First-principles data

1. CsY(SeO3)2 [Pa-3]: r²SCAN electron Fröhlich parameter α<sub>e</sub> 3.68, electron polaron binding energy E<sub>p</sub> 179 meV, electron effective mass including polaronic renormalisation 2.3 m0, hole Fröhlich parameter α<sub>h</sub> 4.56, hole polaron stabilization energy 225 meV, polaron effective mass m<sub>p</sub>* (holes) 4.6 m0
2. BaTm<sub>2</sub>ZnO<sub>5</sub> [Pnma]: r²SCAN electron Fröhlich parameter α<sub>e</sub> 2.44, electron polaron binding energy E<sub>p</sub> 155 meV, electron effective mass including polaronic renormalisation 1.2 m0, hole Fröhlich parameter α<sub>h</sub> 3.22, hole polaron stabilization energy 205 meV, polaron effective mass m<sub>p</sub>* (holes) 2.8 m0